r2SCAN with HSE06 band edges predicts that Li on Ga's site in ZnInGaO4 (R3m) has a ZPL of the conduction-band-to-defect transition (initial charge state -1) of 1.22 eV, an avg. phonon energy (e⁻ capture at q = -1) of 48 meV and a classical nonradiative multiphonon (NMP) barrier for electron capture in charge state -1 of 0.03 eV.